| crystal | symmetry | system | functional | remark | result |
|---|---|---|---|---|---|
| film of SnSe(010) [Cmcm] on LaYO3(001) | - | - | r2SCAN+rVV10 with HSE06 band edges | - | valence-band edge of SnSe above that of LaYO3 2.83 eV; conduction-band edge of SnSe above that of LaYO3 -3.03 eV |
| monoclinic TlCoTiS3 | P21/m | - | DFT-HSE06 | - | calculated energy band gap 1.0 eV |
| rhombohedral Hf2SnSe6 | R-3 | - | DFT (LDA) | - | electronic DOS in a window of about ±0.2 eV centered on the Fermi energy 0.217 states/eV per atom |
| CuNiF4 | Cmmm | - | r2SCAN+U | - | valence-band separation Ev1 − Ev2 within the VBM spin channel 1.15 eV; energy distance to the opposite-spin VBM 0.61 eV |
| monoclinic CH10Cl3MnNO2 | P21/c | - | r2SCAN+U+rVV10 | - | calculated energy band gap 4.7 eV |
| orthorhombic SmBr3 | Cmcm | - | r2SCAN+rVV10 | 4f levels left out | pressure derivative of the band gap -138 meV/GPa; calculated slope of Eg versus the natural logarithm of volume 3.08 eV; calculated change in the smallest direct energy gap per unit volumetric strain 1.84 eV; B 22.3 GPa |
| rhombohedral RbK3(O2)3 | R-3c | - | DFT-r2SCAN | - | plasma energy ħω_p 0.43 eV; √⟨v_F²⟩ 0.38 ×10⁵ m/s; resistivity–mean free path product (ρλ) 108 ×10⁻¹⁶ Ω m²; min. plasma freq. 0.32 eV; max. plasma freq. 0.60 eV; electrical resistivity times electron mean free path (ρ·λ) for transport along the best axis 59.9 ×10⁻¹⁶ Ω m² |
| MnFeGa | Pnma | - | DFT-r2SCAN | - | magnetic moment at the Mn site 3.38 Bohr magnetons; magnetic moment at the Fe site 2.63 Bohr magnetons; magnetic moment at the Ga site -0.13 Bohr magnetons |
| monoclinic SrFe2(SO3)4 | P2/m | - | r2SCAN+U | - | convex hull distance ΔE_hull 158 meV per atom; density ρ 3.30 g/cm^3 |
| orthorhombic Tb3NiSi2 | Pnma | - | DFT-r2SCAN | - | mean atoms-in-molecules (AIM) charge on Tb 1.42 e; mean atoms-in-molecules (AIM) charge on Ni -0.99 e; mean atoms-in-molecules (AIM) charge on Si -1.64 e |
| C4H6O7Sr | P21 | - | r2SCAN+rVV10 and r2SCAN | - | position of the strongest Raman peak 53 cm⁻¹; area % of the strongest Raman peak 15; Raman scattering efficiency of the most intense mode 50 ×10⁻⁹ per cm per sr; sum of the scattering efficiencies of all Raman lines 340 ×10⁻⁹ per cm per sr; ⟨ε∞⟩ 2.47 |
| Zn0.875Cu0.125O | P63mc | configurationally random alloy | DFT-r2SCAN | - | energy of mixing 20.3 meV per atom; Ω (regular solution model) 0.371 eV per shared site; net spin magnetic moment per atom 0.06 μB/atom; density ρ 5.73 g/cm^3; excess volume relative to Vegard's law 0.3 % |